| Compound | Symmetry | Functional | Result |
|---|---|---|---|
| Sb₄SSe₃Te₂ | R3m | rev-vdW-DF2 | unit cell volume (hexagonal axes) 848.6 Å³; number of formula units Z 3 |
| Ag2BrI | P42cm | r²SCAN+D3(BJ) | cell volume 249.0 Å³; number of atoms in the cell 8 |
| K2Na2OBr2 | I4/mmm | r²SCAN+rVV10 | volume of the conventional unit cell 346.6 Å³; number of formula units Z 2; volume per atom 24.76 Å³ |
| Sn₄Au₂La₃ | C2/m | hybrid DFT (HSE06) | conventional cell volume (Z = 2) 502.3 Å³ |
| MoCrGaC | P-3m1 | r²SCAN+rVV10 | unit cell volume 95.56 Å³; number of atoms in the cell 8 |
| lanthanum tantalate (LaTaO₄) | P2/c | MACE-MPA-0+D3(BJ) (machine-learned potential) | unit cell volume 165.5 Å³; number of formula units Z 2 |
| CdHgZn2Te2Se2 | P2 | AM05 | unit-cell volume (8 atoms) 227.2 Å³ |
| In2Al2AsBi3 | P-4m2 | DFT-PBEsol | volume of the conventional unit cell 257.5 Å³; number of atoms in the cell 8; volume per atom 32.19 Å³ |
| Co₃O₁₀P₂H | P1 | r²SCAN+U | cell volume 165.0 Å³; number of formula units Z 1 |
| half-Heusler titanium cobalt antimonide | - | revPBE+D3 | unit cell volume (Z = 4) 193.8 Å³; volume per atom 16.15 Å³ |
| Si₂GeSn | P3m1 | DFT (LDA) | cell volume 188.2 Å³; number of formula units Z 2 |
| Al₉NbTi₂ | Fmmm | PET-MAD-S 1.6 (machine-learned potential) | unit cell volume 751.5 Å³; number of atoms in the cell 48 |
| Ti₂NP | P6₃/mmc | OFR2 | volume of the conventional unit cell (Z = 2) 96.28 Å³; volume per atom 12.03 Å³ |
| HfH₆B | Pban | r²SCAN+D4 | unit cell volume (Z = 2) 109.1 Å³; volume per atom 6.820 Å³ |
| AuSc | Pm-3m | DFT (r2SCAN) | cell volume V (Z = 1) 38.76 Å³ |
| indium oxychloride (InOCl) | R3m | r²SCAN+rVV10 | conventional cell volume (hexagonal axes) 159.6 Å³; number of formula units Z 3 |
| TiWN2 | P-6 | DFT (r2SCAN) | volume of the conventional unit cell 126.5 Å³; number of atoms in the cell 12 |
| MoZr₄HfN₆ | P3m1 | PET-MAD-S 1.6 (machine-learned potential) | cell volume V (12 atoms) 138.6 Å³; volume per atom 11.55 Å³ |
| VZrSi₂ | Pmc2₁ | PET-MAD-S 1.6 (machine-learned potential) | volume of the unit cell 123.1 Å³; number of formula units Z 2 |
| Heusler ScPd2Sn | Fm-3m | DFT (r2SCAN) | volume of the conventional unit cell 280.0 Å³; number of atoms in the cell 16 |
| rock-salt magnesium selenide | Fm-3m | DFT (LDA) | unit cell volume (Z = 4) 156.8 Å³; volume per atom 19.60 Å³ |
| TaNb₅AsBi₅ | Imm2 | DFT-PBEsol | volume of the unit cell (Z = 2) 517.4 Å³ |
| MgAlSb | Cm | r²SCAN+rVV10 | conventional cell volume 1215 Å³; number of atoms in the cell 48 |
| lead diselenide (PbSe₂) | Pnma | DFT (r2SCAN) | volume of the conventional unit cell 378.9 Å³; number of formula units Z 4 |